First-principles data

| formula | space group | theory | remark | result |
|---|---|---|---|---|
| Ca(OH)Br | P63mc | r2SCAN | - | energy separation ΔE to the next valence band 0.00 eV |
| V4Mn2Fe3 | P-3m1 | r2SCAN | - | local magnetic moment on Mn 2.79 μB |
| CsNiUTe3 | Cmcm | r2SCAN+rVV10 | - | E_form -0.9 eV per atom |
| ZrPtGe | F-43m | r2SCAN | - | cell parameter a 6.170 Å; density 10.15 g/cm^3; average nearest-neighbor distance 2.672 Å; minimum first-shell coordination distance d_min of Zr 2.672 Å; longest Zr–X distance (X = first-shell neighbor) 2.672 Å |
| GeVTe4 | Cmc21 | HSE06 | - | calculated band gap energy E_g of the free-standing monolayer 0.82 eV |
| CuHgSCl | Pbam | r2SCAN+rVV10 shifted to the HSE06 gap | - | static index of refraction (electronic only) 2.42; optical dielectric constant 5.88; optical constant n at 589 nm 2.69; long-wavelength birefringence 0.271; optical birefringence at 589 nm 0.539; photon energy at which the direct absorption coefficient reaches 1 μm⁻¹ 2.14 eV |
| amorphous SiAlON (22.1 at.% Si, 18.1 at.% Al, 37.1 at.% O and 22.7 at.% N) | - | r2SCAN+rVV10 | a learned potential made the glass; this method failed its lab check; its conductivities tend to be low | harmonic (Allen-Feldman) thermal conductivity at 600 K 1.57 W/m-K |
| TiSn2 | Fddd | r2SCAN | - | atomic volume 22 Å³/atom |